- tetragonal Ba2ScO3F [#129]: PBEsol minimum optical phonon frequency ω_min at the Γ point (imaginary modes negative) 45.20 cm^-1
- orthorhombic YFe2Co2B [#35]: r²SCAN density of electronic states at εF 0.40 per eV per atom
- monoclinic Ca2MgPt2Al3 [#8]: r²SCAN Ca-3d N(EF) per eV per Ca atom 0.38, Pt-5d N(EF) per eV per Pt atom 0.17, Al-3p N(EF) per eV per Al atom 0.51
- tetragonal MgIn8 [#139]: r²SCAN hyperbolic bandwidth 0.00 eV, C* 0.0, CIELAB lightness 96, CIELAB red–green component 0.00, b* (yellowness/blueness) 0.0, minimum ħω_p over polarizations 7.90 eV